Simulation summary

formula & space group & system & theory & remark & result & experiment \\
\hline
inverse perovskite Ba3PbO & Pm-3m & - & r2SCAN+rVV10 & - & energy above the ground-state hull 0.0 meV atom⁻¹; cohesive energy of the solid 4.17 eV/atom; DOS at E$_F$ 0.02 per eV per atom; unenhanced Sommerfeld coefficient γ 0.25 mJ/(mol K²); calculated density 6.50 g/cm^3; formation energy per atom including spin-orbit coupling -1.656 eV/atom & - \\
BaEu$_2$NiO$_5$ & Immm, No. 71 & - & r2SCAN+U & - & energy above the ground-state hull 0.0 meV atom⁻¹; DOS at E$_F$ 0.31 per eV per atom; unenhanced Sommerfeld coefficient γ 6.57 mJ/(mol K²); calculated density 7.53 g/cm^3 & - \\
tetragonal Mn2YB2 & No. 139 & - & PBEsol+DMFT & - & Sommerfeld coefficient 31.325 mJ/(mol K²) & - \\
NiPdO3 & R-3 & - & r2SCAN+U & - & constant-volume heat capacity at 50 K 8.0 J/(mol K); constant-volume heat capacity at 100 K 30.0 J/(mol K); constant-volume heat capacity at 200 K 69.5 J/(mol K); constant-volume heat capacity at 298 K 92.0 J/(mol K); constant-volume heat capacity at 600 K 115.0 J/(mol K); constant-volume heat capacity at 1000 K 121.0 J/(mol K) & - \\
SrPd$_3$As & P4/nmm, No. 129 & - & DFT (r2SCAN) & - & energy above the ground-state hull 0.0 meV atom⁻¹; cohesive energy of the solid 4.15 eV/atom; DOS at E$_F$ 0.49 per eV per atom; unenhanced Sommerfeld coefficient γ 5.75 mJ/(mol K²); calculated density 8.17 g/cm^3 & - \\
amorphous 90.5Ta$_2$O$_5$·9.5HfO$_2$ & - & - & r2SCAN+rVV10 & a learned potential made the glass & vibrational entropy S$_{vib}$ at 300 K 2.42 k_B per atom; ZPE 71.8 meV atom⁻¹ & - \\
Sc$_2$ZrAl$_3$ & Imma, No. 74 & - & DFT (r2SCAN) & - & energy above the ground-state hull 32 meV atom⁻¹; cohesive energy of the solid 4.55 eV/atom; DOS at E$_F$ 0.63 per eV per atom; unenhanced Sommerfeld coefficient γ 8.88 mJ/(mol K²); calculated density 3.76 g/cm^3 & - \\
ordered Hg$_{0.5}$Zn$_{0.5}$Te & Cm, No. 8 & - & r2SCAN+rVV10 & - & constant-volume heat capacity at 50 K 25.8 J/(mol K); constant-volume heat capacity at 100 K 40.0 J/(mol K); constant-volume heat capacity at 200 K 47.0 J/(mol K); constant-volume heat capacity at 298 K 48.6 J/(mol K); constant-volume heat capacity at 600 K 49.6 J/(mol K); constant-volume heat capacity at 1000 K 49.8 J/(mol K) & - \\
KRhP & P4/nmm, No. 129 & - & r2SCAN+rVV10 & - & energy above the ground-state hull 0.0 meV atom⁻¹; cohesive energy of the solid 4.13 eV/atom; DOS at E$_F$ 0.52 per eV per atom; unenhanced Sommerfeld coefficient γ 3.66 mJ/(mol K²); calculated density 3.61 g/cm^3 & - \\
TiVW & P3m1, No. 156 & - & DFT (r2SCAN) & - & energy above the ground-state hull 39 meV atom⁻¹; cohesive energy of the solid 5.79 eV/atom; DOS at E$_F$ 0.89 per eV per atom; unenhanced Sommerfeld coefficient γ 6.33 mJ/(mol K²); calculated density 10.17 g/cm^3; formation energy per atom including spin-orbit coupling -0.007 eV/atom & - \\
Mg$_2$Ni & I4/mmm, No. 139 & - & DFT (r2SCAN) & - & energy above the ground-state hull 44 meV atom⁻¹; cohesive energy of the solid 2.77 eV/atom; DOS at E$_F$ 0.40 per eV per atom; unenhanced Sommerfeld coefficient γ 2.82 mJ/(mol K²); calculated density 3.60 g/cm^3 & Mg2Ni (Mg2Ni type, P6222): density = 3.46 g/cm³ \\
TiTaCu$_2$Ge$_4$ & P4mm, No. 99 & - & DFT (r2SCAN) & - & energy above the ground-state hull 8 meV atom⁻¹; cohesive energy of the solid 4.76 eV/atom; DOS at E$_F$ 0.18 per eV per atom; unenhanced Sommerfeld coefficient γ 3.36 mJ/(mol K²); calculated density 8.99 g/cm^3; formation energy per atom including spin-orbit coupling -0.263 eV/atom & - \\
VFeSb & P63/mmc & - & PBEsol+DMFT & - & Sommerfeld coefficient 16.992 mJ/(mol K²) & - \\
BaWF$_8$ & P4/nmm, No. 129 & - & PET-MAD, harmonic, on a structure that the potential relaxed and DFT didn't & - & upper edge divided by lower edge of the lowest-frequency gap in the phonon spectrum computed with a machine-learning force field (1 without a gap) 1.46; zero-point energy from a machine-learned potential 56.3 meV atom⁻¹; vibrational entropy at 298 K from a machine-learning potential 252 J/(mol K) & - \\
Mg$_8$PdIn$_2$ & Immm, No. 71 & - & DFT (r2SCAN) & - & energy above the ground-state hull 16 meV atom⁻¹; cohesive energy of the solid 2.27 eV/atom; DOS at E$_F$ 0.36 per eV per atom; unenhanced Sommerfeld coefficient γ 9.3 mJ/(mol K²); calculated density 3.75 g/cm^3 & - \\
Co$_5$GaC$_2$ & Immm, No. 71 & +1% biaxial strain in the (001) plane, other dimensions held & PBEsol+DMFT & - & Sommerfeld coefficient 26.736 mJ/(mol K²) & - \\
HfCu2As2 & P-3m1 & - & DFT (r2SCAN) & - & energy above the ground-state hull 10 meV atom⁻¹; cohesive energy of the solid 4.47 eV/atom; DOS at E$_F$ 0.12 per eV per atom; unenhanced Sommerfeld coefficient γ 1.40 mJ/(mol K²); calculated density 8.94 g/cm^3; formation energy per atom including spin-orbit coupling -0.493 eV/atom & - \\
Sc$_2$C & Fd$\bar{3}$m, No. 227 & - & DFT (r2SCAN) & - & energy above the ground-state hull 0.0 meV atom⁻¹; cohesive energy of the solid 5.80 eV/atom; DOS at E$_F$ 0.55 per eV per atom; unenhanced Sommerfeld coefficient γ 3.87 mJ/(mol K²); calculated density 3.19 g/cm^3 & - \\
Ag$_3$GaAl$_3$ & P6$_3$/m, No. 176 & - & DFT (r2SCAN) & - & energy above the ground-state hull 95 meV atom⁻¹; cohesive energy of the solid 3.12 eV/atom; DOS at E$_F$ 0.35 per eV per atom; unenhanced Sommerfeld coefficient γ 5.74 mJ/(mol K²); calculated density 6.75 g/cm^3 & - \\
Nb$_{10}$ZnAl$_4$ & P4$_2$/mnm, No. 136 & - & r2SCAN, harmonic & - & upper bound over lower bound of the lowest forbidden phonon frequency range (DFT-r2SCAN, 1 if there is none) 1.05; zero-point energy (ZPE) calculated with r2SCAN 37.6 meV atom⁻¹; lattice vibrational entropy (r2SCAN, T = 298 K) 428 J/(mol K) & - \\
CsOH·3H$_2$O & P2$_1$/c, No. 14 & - & r2SCAN+rVV10 & - & constant-volume heat capacity at 50 K 49 J/(mol K); constant-volume heat capacity at 100 K 79 J/(mol K); constant-volume heat capacity at 200 K 114 J/(mol K); constant-volume heat capacity at 298 K 140 J/(mol K); constant-volume heat capacity at 600 K 194 J/(mol K); constant-volume heat capacity at 1000 K 233 J/(mol K) & - \\
Mo$_2$BC$_2$ & Imm2, No. 44 & - & PBEsol+DMFT & - & Sommerfeld coefficient 6.410 mJ/(mol K²) & - \\
V11W2 & R-3m & - & DFT (r2SCAN) & - & energy above the ground-state hull 56 meV atom⁻¹; cohesive energy of the solid 5.16 eV/atom; DOS at E$_F$ 0.59 per eV per atom; unenhanced Sommerfeld coefficient γ 17.9 mJ/(mol K²); calculated density 8.46 g/cm^3; formation energy per atom including spin-orbit coupling 0.026 eV/atom & - \\
LaYGa2O6 & C2/c & - & PET-MAD, harmonic, at constant volume, on a structure that the potential relaxed and DFT didn't & - & lattice specific heat C$_v$ at 298 K (harmonic phonons, ML potential) 197 J/(mol K) & - \\
orthorhombic Cu3ErBa2O7 & No. 47 & - & DFT (r2SCAN) & - & energy above the ground-state hull 12 meV atom⁻¹; DOS at E$_F$ 0.19 per eV per atom; unenhanced Sommerfeld coefficient γ 5.9 mJ/(mol K²); calculated density 7.25 g/cm^3; net non-4f magnetic moment 0.00 μB per formula unit & - \\
NdCrGe3 & P63/mmc & - & DFT (r2SCAN) & - & energy above the ground-state hull 50 meV atom⁻¹; DOS at E$_F$ 0.24 per eV per atom; unenhanced Sommerfeld coefficient γ 2.75 mJ/(mol K²); calculated density 7.14 g/cm^3; net non-4f magnetic moment 0.00 μB per formula unit & - \\
RuIr$_7$ & Fm$\bar{3}$m, No. 225 & - & PBEsol+DMFT & - & Sommerfeld coefficient 16.952 mJ/(mol K²) & - \\
CoNi$_2$ & C2/m, No. 12 & - & PBEsol+DMFT & - & Sommerfeld coefficient 61.35 mJ/(mol K²) & - \\
Zr11Os4 & Fm-3m & - & DFT (r2SCAN) & - & constant-volume heat capacity at 50 K 135 J/(mol K); constant-volume heat capacity at 100 K 267 J/(mol K); constant-volume heat capacity at 200 K 342 J/(mol K); constant-volume heat capacity at 298 K 358 J/(mol K); constant-volume heat capacity at 600 K 370 J/(mol K); constant-volume heat capacity at 1000 K 372 J/(mol K) & - \\
Rh$_4$Co$_5$ & I4/mmm, No. 139 & (100) facet, 7.7 Å film & PBEsol+DMFT & - & Sommerfeld coefficient 132.12 mJ/(mol K²) & - \\
Sc$_6$Bi$_5$Sb & C2/m, No. 12 & - & r2SCAN+rVV10 & - & energy above the ground-state hull 7 meV atom⁻¹; cohesive energy of the solid 4.30 eV/atom; DOS at E$_F$ 0.15 per eV per atom; unenhanced Sommerfeld coefficient γ 4.3 mJ/(mol K²); calculated density 7.50 g/cm^3; formation energy per atom including spin-orbit coupling -0.888 eV/atom & - \\
PuMg$_2$As$_2$ & P$\bar{3}$m1, No. 164 & - & DFT (r2SCAN) & - & energy above the ground-state hull 0.0 meV atom⁻¹; cohesive energy of the solid 3.48 eV/atom; DOS at E$_F$ 0.38 per eV per atom; unenhanced Sommerfeld coefficient γ 4.50 mJ/(mol K²); calculated density 6.35 g/cm^3; formation energy per atom including spin-orbit coupling -0.975 eV/atom & - \\